{"compound": "MgSiNi3", "space_group": "Pm-3m", "method": "DFT-PBEsol", "mean density of states in a window of roughly ±0.2 eV centred on EF [states/eV per atom]": 0.573, "stiffness matrix element C11 [GPa]": 297.7, "stiffness matrix element C12 [GPa]": 23.95, "stiffness matrix element C44 [GPa]": -5.92}
{"compound": "L12 Pt3Sc", "space_group": "Pm-3m, no. 221", "method": "DFT-PBEsol", "mean density of states in a window of roughly ±0.2 eV centred on EF [states/eV per atom]": 0.661, "mean carrier speed at the Fermi energy [10⁵ m/s]": 3.979, "Voigt–Reuss–Hill shear modulus [GPa]": 109.0, "Young's modulus (Voigt–Reuss–Hill average) [GPa]": 282.2, "stiffness matrix element C11 [GPa]": 335.1, "stiffness matrix element C12 [GPa]": 175.8}
{"compound": "VS2", "system": "sheet, two layers, turned 180°, S over S", "method": "PBE+D3(BJ)", "mean density of states in a window of roughly ±0.2 eV centred on EF [states/eV per atom]": 0.698, "adhesion energy between the two layers [J/m2]": 0.397}
{"compound": "Ni2GaBi", "space_group": "Pmn21", "system": "+1.5% uniaxial strain along [001]", "method": "DFT-PBEsol", "mean density of states in a window of roughly ±0.2 eV centred on EF [states/eV per atom]": 0.616}
{"compound": "YSn3", "space_group": "Pm-3m", "method": "r2SCAN+rVV10", "remark": "doubtful: the k-mesh, or the interpolation on it, may be too coarse", "mean density of states in a window of roughly ±0.2 eV centred on EF [states/eV per atom]": 0.442}
{"compound": "body-centered cubic Rb", "system": "at 4.5 GPa", "method": "DFT-r2SCAN", "mean density of states in a window of roughly ±0.2 eV centred on EF [states/eV per atom]": 0.898, "mean carrier speed at the Fermi energy [10⁵ m/s]": 6.062, "unscreened plasma energy averaged over polarisation directions [eV]": 4.212, "orientationally averaged ρλ figure of merit [10⁻¹⁶ Ω m²]": 17.63, "experimental value": "Rb (Im-3m) at ambient pressure: plasma energy = 3.65 eV (from optical plasma edge, core polarisation neglected)"}
{"compound": "SiSn", "space_group": "P63/mmc, no. 194", "method": "revTPSS", "mean density of states in a window of roughly ±0.2 eV centred on EF [states/eV per atom]": 0.504}
{"compound": "Heusler InPd2Y", "method": "DFT (LDA)", "mean density of states in a window of roughly ±0.2 eV centred on EF [states/eV per atom]": 0.503, "mean carrier speed at the Fermi energy [10⁵ m/s]": 6.684}